Simulation summary

[DFT (r2SCAN)] EuAmZr2O7 in Imma: N(EF) including spin-orbit coupling = 0.60 per eV per atom
[hybrid DFT (HSE06)] glassy ZnSnO3, Sn vacancy (V_Sn), mean over sites (remark: this method failed its lab check; a learned potential made the glass): effective correlation energy U for charge state -3 = -0.47 eV